Computed values

SnZnP14 in Pnma, substitutional selenium on the phosphorus site, on the 8d position, fractional coordinates 0.14, 0.05, 0.12; r²SCAN with HSE06 band edges; zero-phonon line energy E_ZPL for capture of a hole by the defect with charge 0 1.33 eV; E_rel (h⁺ capture at q = 0) 0.55 eV; average phonon energy ⟨ħω⟩ for hole trapping at a defect of charge 0 19 meV; Huang–Rhys factor S (lower bound, hole capture, q = 0) 29.3; classical activation barrier to radiationless hole capture at a centre of charge 0 0.28 eV; luminescence band maximum for radiative capture of a hole by the defect with charge 0 0.78 eV
Ga2ZnSiAs4 in I-42m, silicon vacancy; r²SCAN with HSE06 band edges; ZPL position for electron capture by a center of charge -1 1.01 eV; relaxation energy for electron capture in charge state -1 1.24 eV
ternary skutterudite Ge3Ir2S3 in R-3, Cl on S's site, site 18f at 0.03 0.19 0.83; r²SCAN with HSE06 band edges; zero-phonon line energy E_ZPL for capture of a hole by the defect with charge -1 0.93 eV; E_rel (h⁺ capture at q = -1) 0.43 eV; average phonon energy ⟨ħω⟩ for hole trapping at a defect of charge -1 20 meV; Huang–Rhys factor S (lower bound, hole capture, q = -1) 21.5; classical activation barrier to radiationless hole capture at a centre of charge -1 0.14 eV; luminescence band maximum for radiative capture of a hole by the defect with charge -1 0.50 eV
BaAsSe3 in P2_1/c, substitutional antimony on the selenium site, 4e site (0.36, 0.5, 0.27); r²SCAN+rVV10 with HSE06 band edges (remark: further charges may be stable); zero-phonon line energy E_ZPL for capture of a hole by the defect with charge -1 1.25 eV; E_rel (h⁺ capture at q = -1) 0.27 eV; average phonon energy ⟨ħω⟩ for hole trapping at a defect of charge -1 20 meV; luminescence band maximum for radiative capture of a hole by the defect with charge -1 0.98 eV
Zn3Mg2SeS4 in I-4m2, substitutional nitrogen on the sulfur site, Wyckoff position 4f (0, 0.5, 0.64); r²SCAN with HSE06 band edges; ZPL position for electron capture by a center of charge 0 2.69 eV; relaxation energy for electron capture in charge state 0 0.49 eV; average phonon energy ⟨ħω⟩ for electron trapping at a defect of charge 0 41 meV; lower limit of the Huang-Rhys parameter for electron capture at q = 0 11.8; classical electron capture barrier for charge state 0 2.46 eV; luminescence band maximum for radiative capture of an electron by the defect with charge 0 2.20 eV
Cs3B6H12Se4Br in P6_3mc, selenium vacancy, Wyckoff position 2b at (1/3, 2/3, 0.28); r²SCAN with HSE06 band edges (remark: further charges may be stable); ZPL position for electron capture by a center of charge +1 5.27 eV; relaxation energy for electron capture in charge state +1 1.10 eV; average phonon energy ⟨ħω⟩ for electron trapping at a defect of charge +1 94 meV; classical electron capture barrier for charge state +1 3.96 eV; luminescence band maximum for radiative capture of an electron by the defect with charge +1 4.17 eV; photoluminescence linewidth at 300 K for recombination of a conduction-band electron with the defect in charge state +1 0.78 eV
LiNbO3-type TiZnO3, antisite titanium on the zinc sublattice; r²SCAN with HSE06 band edges (remark: further charges may be stable); zero-phonon line energy E_ZPL for capture of a hole by the defect with charge +1 3.50 eV; E_rel (h⁺ capture at q = +1) 0.57 eV; average phonon energy ⟨ħω⟩ for hole trapping at a defect of charge +1 80 meV; Huang–Rhys factor S (lower bound, hole capture, q = +1) 7.1; classical activation barrier to radiationless hole capture at a centre of charge +1 3.79 eV; luminescence band maximum for radiative capture of a hole by the defect with charge +1 2.93 eV
ZnMg2SeS2 in Cmc2_1, substitutional holmium on the zinc site; r²SCAN with HSE06 band edges (remark: further charges may be stable); zero-phonon line energy E_ZPL for capture of a hole by the defect with charge 0 3.41 eV; E_rel (h⁺ capture at q = 0) 0.65 eV; average phonon energy ⟨ħω⟩ for hole trapping at a defect of charge 0 28 meV; Huang–Rhys factor S (lower bound, hole capture, q = 0) 23.2; classical activation barrier to radiationless hole capture at a centre of charge 0 2.91 eV; luminescence band maximum for radiative capture of a hole by the defect with charge 0 2.76 eV
Ag2GeTeS2 in Imm2, Ho on Ag's site; r²SCAN+rVV10 with HSE06 band edges (remark: further charges may be stable); zero-phonon line energy E_ZPL for capture of a hole by the defect with charge 0 0.70 eV; E_rel (h⁺ capture at q = 0) 0.54 eV; average phonon energy ⟨ħω⟩ for hole trapping at a defect of charge 0 11 meV; classical activation barrier to radiationless hole capture at a centre of charge 0 0.01 eV
MgTa2O6 in P42/mnm, N on O's site, site 4f at 0.31 0.31 0; r²SCAN with HSE06 band edges (remark: further charges may be stable); ZPL position for electron capture by a center of charge 0 3.00 eV; relaxation energy for electron capture in charge state 0 1.42 eV; average phonon energy ⟨ħω⟩ for electron trapping at a defect of charge 0 64 meV; lower limit of the Huang-Rhys parameter for electron capture at q = 0 22.2; luminescence band maximum for radiative capture of an electron by the defect with charge 0 1.59 eV
double perovskite Ca3TeO6, interstitial hydrogen atom; r²SCAN with HSE06 band edges; zero-phonon line energy E_ZPL for capture of a hole by the defect with charge -1 3.78 eV; E_rel (h⁺ capture at q = -1) 1.28 eV; average phonon energy ⟨ħω⟩ for hole trapping at a defect of charge -1 68 meV; Huang–Rhys factor S (lower bound, hole capture, q = -1) 19.0; classical activation barrier to radiationless hole capture at a centre of charge -1 1.22 eV; luminescence band maximum for radiative capture of a hole by the defect with charge -1 2.50 eV
ordered Mg0.25Zn0.75Se in I-42m, antisite zinc on the selenium sublattice; r²SCAN with HSE06 band edges; zero-phonon line energy E_ZPL for capture of a hole by the defect with charge +1 1.41 eV; E_rel (h⁺ capture at q = +1) 0.63 eV; average phonon energy ⟨ħω⟩ for hole trapping at a defect of charge +1 18 meV; Huang–Rhys factor S (lower bound, hole capture, q = +1) 34.7; classical activation barrier to radiationless hole capture at a centre of charge +1 0.24 eV; luminescence band maximum for radiative capture of a hole by the defect with charge +1 0.78 eV
BaGeOF4 in Pbcm, substitutional antimony on the germanium site; r²SCAN with HSE06 band edges; zero-phonon line energy E_ZPL for capture of a hole by the defect with charge -1 3.82 eV; E_rel (h⁺ capture at q = -1) 1.77 eV; average phonon energy ⟨ħω⟩ for hole trapping at a defect of charge -1 53 meV; Huang–Rhys factor S (lower bound, hole capture, q = -1) 33.0; classical activation barrier to radiationless hole capture at a centre of charge -1 0.60 eV; luminescence band maximum for radiative capture of a hole by the defect with charge -1 2.06 eV
AlScCO in P6_3mc, aluminum vacancy; r²SCAN with HSE06 band edges (remark: further charges may be stable); zero-phonon line energy E_ZPL for capture of a hole by the defect with charge +2 1.11 eV; E_rel (h⁺ capture at q = +2) 0.57 eV; luminescence band maximum for radiative capture of a hole by the defect with charge +2 0.54 eV; photoluminescence linewidth at 300 K for recombination of a valence-band hole with the defect in charge state +2 0.51 eV
CaP2O6 in Cc, substitutional carbon on the oxygen site, on the 4a site, fractional coordinates 0.11, 0.1, 0.54; r²SCAN with HSE06 band edges; zero-phonon line energy E_ZPL for capture of a hole by the defect with charge -1 3.97 eV; E_rel (h⁺ capture at q = -1) 2.26 eV; average phonon energy ⟨ħω⟩ for hole trapping at a defect of charge -1 52 meV; Huang–Rhys factor S (lower bound, hole capture, q = -1) 43.2; classical activation barrier to radiationless hole capture at a centre of charge -1 0.32 eV; luminescence band maximum for radiative capture of a hole by the defect with charge -1 1.70 eV
KBePO4 in Pna21, K vacancy; r²SCAN with HSE06 band edges (remark: further charges may be stable); ZPL position for electron capture by a center of charge 0 5.50 eV; relaxation energy for electron capture in charge state 0 1.49 eV; average phonon energy ⟨ħω⟩ for electron trapping at a defect of charge 0 91 meV; lower limit of the Huang-Rhys parameter for electron capture at q = 0 16.4; classical electron capture barrier for charge state 0 2.69 eV; luminescence band maximum for radiative capture of an electron by the defect with charge 0 4.01 eV
CaB2C2 in I4/mcm, boron vacancy; r²SCAN with HSE06 band edges (remark: further charges may be stable); zero-phonon line energy E_ZPL for capture of a hole by the defect with charge +2 0.65 eV; E_rel (h⁺ capture at q = +2) 0.25 eV; average phonon energy ⟨ħω⟩ for hole trapping at a defect of charge +2 85 meV; Huang–Rhys factor S (lower bound, hole capture, q = +2) 3.0; classical activation barrier to radiationless hole capture at a centre of charge +2 0.16 eV; luminescence band maximum for radiative capture of a hole by the defect with charge +2 0.40 eV
CdSiAsP in I2_12_12_1, silicon vacancy; r²SCAN with HSE06 band edges (remark: further charges may be stable); zero-phonon line energy E_ZPL for capture of a hole by the defect with charge -3 1.36 eV; E_rel (h⁺ capture at q = -3) 0.26 eV; average phonon energy ⟨ħω⟩ for hole trapping at a defect of charge -3 15 meV; Huang–Rhys factor S (lower bound, hole capture, q = -3) 17.2; classical activation barrier to radiationless hole capture at a centre of charge -3 1.14 eV; luminescence band maximum for radiative capture of a hole by the defect with charge -3 1.09 eV
Mg3CaSiN4 in I4_1/a, substitutional carbon on the nitrogen site, frac. coords [0.05, 0.43, 0.7], Wyckoff symbol 16f; r²SCAN with HSE06 band edges; ZPL position for electron capture by a center of charge 0 2.04 eV; relaxation energy for electron capture in charge state 0 0.76 eV; average phonon energy ⟨ħω⟩ for electron trapping at a defect of charge 0 68 meV; lower limit of the Huang-Rhys parameter for electron capture at q = 0 11.2; classical electron capture barrier for charge state 0 0.55 eV; luminescence band maximum for radiative capture of an electron by the defect with charge 0 1.29 eV
BaTiF6 in R-3m, F vacancy; r²SCAN with HSE06 band edges; zero-phonon line energy E_ZPL for capture of a hole by the defect with charge 0 5.61 eV; E_rel (h⁺ capture at q = 0) 1.20 eV; average phonon energy ⟨ħω⟩ for hole trapping at a defect of charge 0 58 meV; Huang–Rhys factor S (lower bound, hole capture, q = 0) 20.6; classical activation barrier to radiationless hole capture at a centre of charge 0 4.07 eV; luminescence band maximum for radiative capture of a hole by the defect with charge 0 4.41 eV
BaSrTi2O6 in I4mm, O vacancy, site 4b at 0 0.5 0.01; DD-RSH-CAM (remark: further charges may be stable; By its imaginary polar vibration the perfect crystal would distort at 0 K, and these numbers are for the undistorted form); zero-phonon line energy E_ZPL for capture of a hole by the defect with charge +1 3.56 eV; E_rel (h⁺ capture at q = +1) 1.03 eV; average phonon energy ⟨ħω⟩ for hole trapping at a defect of charge +1 95 meV; Huang–Rhys factor S (lower bound, hole capture, q = +1) 10.9
corundum-type Mg4Ta2O9 in P-3c1, Al on Mg's site, site 4d at 1/3 2/3 0.31; r²SCAN with HSE06 band edges (remark: further charges may be stable); zero-phonon line energy E_ZPL for capture of a hole by the defect with charge 0 4.85 eV; E_rel (h⁺ capture at q = 0) 1.24 eV; average phonon energy ⟨ħω⟩ for hole trapping at a defect of charge 0 72 meV; Huang–Rhys factor S (lower bound, hole capture, q = 0) 17.3; classical activation barrier to radiationless hole capture at a centre of charge 0 2.65 eV; luminescence band maximum for radiative capture of a hole by the defect with charge 0 3.62 eV
BaGeSi3O9 in P-6c2, substitutional aluminum on the germanium site; r²SCAN with HSE06 band edges (remark: further charges may be stable); ZPL position for electron capture by a center of charge 0 4.30 eV; relaxation energy for electron capture in charge state 0 1.26 eV; average phonon energy ⟨ħω⟩ for electron trapping at a defect of charge 0 84 meV; lower limit of the Huang-Rhys parameter for electron capture at q = 0 14.9; classical electron capture barrier for charge state 0 1.83 eV; luminescence band maximum for radiative capture of an electron by the defect with charge 0 3.04 eV
polar orthorhombic ZrO2, substitutional silicon on the oxygen site, on the 4a site, fractional coordinates 0.13, 0.43, 0.36; r²SCAN with HSE06 band edges (remark: further charges may be stable); zero-phonon line energy E_ZPL for capture of a hole by the defect with charge +2 3.16 eV; E_rel (h⁺ capture at q = +2) 1.07 eV; average phonon energy ⟨ħω⟩ for hole trapping at a defect of charge +2 58 meV; Huang–Rhys factor S (lower bound, hole capture, q = +2) 18.4; classical activation barrier to radiationless hole capture at a centre of charge +2 1.01 eV; luminescence band maximum for radiative capture of a hole by the defect with charge +2 2.09 eV
ZnC6H2O4N2·2H2O in P-1, carbon vacancy, on the 2i (0.09, 0.88, 0.38) site; r²SCAN+rVV10 with HSE06 band edges; ZPL position for electron capture by a center of charge +1 3.34 eV; relaxation energy for electron capture in charge state +1 1.92 eV; average phonon energy ⟨ħω⟩ for electron trapping at a defect of charge +1 63 meV; classical electron capture barrier for charge state +1 0.26 eV; luminescence band maximum for radiative capture of an electron by the defect with charge +1 1.42 eV; photoluminescence linewidth at 300 K for recombination of a conduction-band electron with the defect in charge state +1 0.89 eV
Mg3Nb2O8 in Cmce, Co on Mg's site, site 8e at 0.25 0.13 0.25; r²SCAN with HSE06 band edges; zero-phonon line energy E_ZPL for capture of a hole by the defect with charge -1 4.71 eV; E_rel (h⁺ capture at q = -1) 0.50 eV; average phonon energy ⟨ħω⟩ for hole trapping at a defect of charge -1 84 meV; Huang–Rhys factor S (lower bound, hole capture, q = -1) 5.9; classical activation barrier to radiationless hole capture at a centre of charge -1 8.92 eV; luminescence band maximum for radiative capture of a hole by the defect with charge -1 4.21 eV
ferroelectric LiNbO3 in R3c, Cr on Li's site; r²SCAN with HSE06 band edges (remark: further charges may be stable); ZPL position for electron capture by a center of charge +3 3.14 eV; relaxation energy for electron capture in charge state +3 0.99 eV; average phonon energy ⟨ħω⟩ for electron trapping at a defect of charge +3 76 meV; lower limit of the Huang-Rhys parameter for electron capture at q = +3 13.0; classical electron capture barrier for charge state +3 1.17 eV; luminescence band maximum for radiative capture of an electron by the defect with charge +3 2.15 eV
Zn2Te3O8 in C2/c, Te on Zn's site; r²SCAN with HSE06 band edges (remark: further charges may be stable); zero-phonon line energy E_ZPL for capture of a hole by the defect with charge -2 2.68 eV; E_rel (h⁺ capture at q = -2) 0.75 eV; average phonon energy ⟨ħω⟩ for hole trapping at a defect of charge -2 49 meV; Huang–Rhys factor S (lower bound, hole capture, q = -2) 15.3; classical activation barrier to radiationless hole capture at a centre of charge -2 1.25 eV; luminescence band maximum for radiative capture of a hole by the defect with charge -2 1.93 eV
C12H18Br4 in Cc, S on Br's site, site 4a at 0.29 0.46 0.64; r²SCAN+rVV10 with HSE06 band edges; zero-phonon line energy E_ZPL for capture of a hole by the defect with charge -1 2.78 eV; E_rel (h⁺ capture at q = -1) 0.23 eV; average phonon energy ⟨ħω⟩ for hole trapping at a defect of charge -1 82 meV; classical activation barrier to radiationless hole capture at a centre of charge -1 7.27 eV; luminescence band maximum for radiative capture of a hole by the defect with charge -1 2.56 eV; photoluminescence linewidth at 300 K for recombination of a valence-band hole with the defect in charge state -1 0.33 eV
SnHfS3 in Pnma, substitutional niobium on the hafnium site; r²SCAN+rVV10 with HSE06 band edges; zero-phonon line energy E_ZPL for capture of a hole by the defect with charge 0 0.84 eV; E_rel (h⁺ capture at q = 0) 0.27 eV; average phonon energy ⟨ħω⟩ for hole trapping at a defect of charge 0 30 meV; Huang–Rhys factor S (lower bound, hole capture, q = 0) 9.0; classical activation barrier to radiationless hole capture at a centre of charge 0 0.29 eV; luminescence band maximum for radiative capture of a hole by the defect with charge 0 0.56 eV
V2O9Se2 in P2_1/c, substitutional sulfur on the oxygen site, 4e site (0.06, 0.54, 0.84); r²SCAN+rVV10 with HSE06 band edges (remark: further charges may be stable); ZPL position for electron capture by a center of charge +1 2.07 eV; relaxation energy for electron capture in charge state +1 0.74 eV; average phonon energy ⟨ħω⟩ for electron trapping at a defect of charge +1 54 meV; lower limit of the Huang-Rhys parameter for electron capture at q = +1 13.7; classical electron capture barrier for charge state +1 0.60 eV; luminescence band maximum for radiative capture of an electron by the defect with charge +1 1.33 eV
In3GaO6 in R-3, In vacancy; r²SCAN with HSE06 band edges; ZPL position for electron capture by a center of charge +1 1.64 eV; classical electron capture barrier for charge state +1 0.00 eV